Computed values

IrRh4Mo3 in Cmm2, orthorhombic was studied in PET-OMat-S (machine-learned potential), where its incompressibility equals 257 GPa.

Within DFT (r2SCAN), Ag6AuSn in Pmm2 is found to have an incompressibility of 101 GPa.

Al2Co3Si in P4/mmm, tetragonal was studied in DFT (PBEsol), where its incompressibility equals 207 GPa.

IrFe2 in Cmcm, orthorhombic was studied in DFT (r2SCAN), where its incompressibility equals 221 GPa.

Within DFT (r2SCAN), CuLaPO in P4/nmm, tetragonal is found to have an incompressibility of 92 GPa.

K4RuO4 in C2/m was studied in MACE-MPA-0 (machine-learned potential), where its incompressibility equals 31 GPa.

Within DFT (r2SCAN), Fe2KGeN in Cmcm, orthorhombic is found to have an incompressibility of 67 GPa.

Within MACE-MPA-0 (machine-learned potential), Mo3NbC2N2 in P-3m1, trigonal is found to have an incompressibility of 355 GPa.

Ac5C2Br9 in P-1, triclinic was studied in DFT (r2SCAN), where its incompressibility equals 29 GPa.

Within DFT (r2SCAN), Al9Si2O19B in Cm, monoclinic is found to have an incompressibility of 173 GPa.

Within PET-OMat, Reuss's bound at 300 K, on a structure that the potential relaxed and DFT didn't, orthorhombic Cu3YBa2O7 is found to have an incompressibility of 82 GPa. In the lab, it shows a bulk modulus of 103 GPa (oxygen-deficient O7-δ, high-pressure X-ray diffraction).

Within DFT (r2SCAN), PbCs in I4_1/acd, tetragonal is found to have an incompressibility of 11 GPa.